DFT results

crystal & symmetry & case & functional & result \\
\hline
Hf6RuAl2 & P-62m & neutral Ru-on-Hf antisite (13-fold site), 27-atom cell & DFT-r2SCAN & mean outward shift of the defect site's first shell of neighbours -0.030 Å; largest shift of a host atom 0.099 Å \\
Cs2InTiI6 & C2/m & - & r2SCAN+U+rVV10 shifted to the HSE06 gap & calculated onset above band gap 0.05 eV; onset of direct absorption at 10 per μm 1.92 eV; direct absorption at 589 nm 9.1 per μm; efficiency of an ideal solar cell 0.5 μm thick by direct absorption 26.5 % \\
Cu$_{3}$NbSeTe$_{3}$(11$\bar{2}$0) surface & R3m & outermost layer half a plane of Cu$_{2}$Te$_{2}$, subsurface CuNbTeSe & r2SCAN+rVV10 & surface energy 0.70 J/m² \\
Al3Sc(111) on LaScO3(100) (orthorhombic perovskite structure) & - & - & r2SCAN+rVV10 with HSE06 band edges & electron barrier 1.89 eV \\
monoclinic VPtSe₄ & Cm, monoclinic & - & DFT-HSE06 & calculated layer band gap 1.04 eV \\
scandium aluminum nitride ScAlN$_{2}$ & C2/m & - & DFT (LDA) & calculated smallest direct gap 1.572 eV \\
gold tin antimonide Au$_{2}$SnSb & P4/mmm & +1.6% axial strain in the [110] direction & revTPSS & density of states within about 0.2 eV of the Fermi level 0.449 states/eV per atom; mean Fermi velocity 11.25 10⁵ m/s; energy relative to the unstrained cell 2.943 meV/atom; uniaxial stress, positive in tension 2.765 GPa \\
F$_{2}$IO$_{2}$Rb & Pca2$_{1}$ & - & DFT-r2SCAN & vibrational free energy (50 K) 47 meV/atom; vibrational free energy (100 K) 42 meV/atom; vibrational free energy (200 K) 21 meV/atom; vibrational free energy (298 K) -8 meV/atom; vibrational free energy (600 K) -137 meV/atom; vibrational free energy (1000 K) -365 meV/atom \\